First-principles data

LDA gives Al4TeSeS2 (space group P3m1) a unit cell volume of 189.7 Å³ and a number of formula units Z of 1. HSE06 gives Mg2Pb3GeSn2S8 (space group C2/m) a cell volume (Z = 2) of 739.3 Å³. PBE+D3(BJ) predicts that aluminium thiophosphate (AlPS4) (space group I222) has a unit-cell volume (Z = 2) of 283.0 Å³. r2SCAN gives Ga3SiCN3 (space group P3m1) a cell volume V of 88.72 Å³, a number of atoms in the cell of 8 and a volume per atom of 11.09 Å³. PET-OMAD-S (machine-learned potential) predicts that TiPtSi2 (space group Pmn2_1) has a volume of the conventional unit cell (Z = 2) of 120.9 Å³. PET-OMAD-S (machine-learned potential) predicts that lanthanum dialuminide (LaAl2) (space group I4_1/amd) has a unit cell volume (Z = 4) of 258.6 Å³ and a volume per atom of 21.55 Å³. CHGNet 0.3.0 (machine-learned potential) gives Pd2In3 (space group P-3m1) a unit cell volume of 103.9 Å³, a number of atoms in the cell of 5 and a volume per atom of 20.77 Å³. r2SCAN predicts that Ag15Cd4O20 (space group P4/m) has a unit-cell volume of 501.1 Å³ and a number of atoms in the cell of 39.